Simulation summary

Formula, Symmetry, Theory, Remark, Result
Zn2SeTe, P-6m2, GGA-PBEsol, -, unit cell volume 82.75 Å³; number of formula units Z 1
Ta2Co3Ni, R-3m, EAM (force field), -, "volume of the unit cell (hexagonal axes, 18 atoms) 232.8 Å³"
HfBeTe, #63, r2SCAN+rVV10, -, unit cell volume 240.0 Å³; number of formula units Z 4; volume per atom 20.00 Å³
ZnMg4S5, #160, r²SCAN, -, unit cell volume (hexagonal axes) 658.6 Å³; number of atoms in the cell 30
Sn5MgS6, #12, MACE-MPA-0 (machine-learned potential), -, unit-cell volume 581.1 Å³; number of formula units Z 2
SnWNbS6, #8, r2SCAN+D3(BJ), -, unit-cell volume (Z = 2) 362.0 Å³
AuCu3-type Tl3Y, -, GGA-PBE, -, cell volume (Z = 1) 109.9 Å³
CaCu3Te4, #215, SevenNet-l3i5 (machine-learned potential), -, conventional cell volume (Z = 1) 212.6 Å³; volume per atom 26.58 Å³
MoTa3S8, #8, r2SCAN+rVV10, -, volume of the conventional unit cell (Z = 2) 459.6 Å³
Co4WTa, #216, GGA-PBEsol, -, conventional cell volume 285.5 Å³; number of atoms in the cell 24
Hf2SrBaO6, #123, PET-MAD-S 1.6 (machine-learned potential), -, volume of the conventional unit cell 142.5 Å³; number of formula units Z 1
Cr3VMn2O8, #12, PBE+U, -, unit cell volume 319.8 Å³; number of formula units Z 2; volume per atom 11.42 Å³
IrRuHfY, #139, HSE06, -, unit cell volume (16 atoms) 293.4 Å³
KPd5As3, Cmcm, r²SCAN, -, unit cell volume (36 atoms) 675.0 Å³
VMnLiF6, #102, r2SCAN+rVV10, -, conventional cell volume 205.0 Å³; number of atoms in the cell 18; volume per atom 11.39 Å³
Al3InO6, #8, SevenNet-0 (machine-learned potential), -, conventional cell volume (20 atoms) 217.5 Å³; volume per atom 10.88 Å³
Ni6GeSiB, P-6, r²SCAN, -, conventional cell volume 92.88 Å³; number of atoms in the cell 9
Sb2CrO2S3, #139, HISS, -, cell volume 250.5 Å³; number of atoms in the cell 16
BiSnPd2In, #12, MACE-MPA-0 (machine-learned potential), -, cell volume V 464.1 Å³; number of formula units Z 4
Heusler AlNbNi2, -, PBE0, -, cell volume 209.3 Å³; number of formula units Z 4
CoBa2B2O6, #12, r²SCAN, not the ground state, unit-cell volume (Z = 2) 276.0 Å³
Mg4P2Se, #123, LDA, -, unit cell volume 144.2 Å³; number of formula units Z 1
CsRbAg, R3m, r2SCAN+rVV10, -, "cell volume V (hexagonal axes, 9 atoms) 586.4 Å³; volume per atom 65.15 Å³"
In2Ni3AgZr2, #115, PET-OMat-S (machine-learned potential), -, cell volume (Z = 1) 133.5 Å³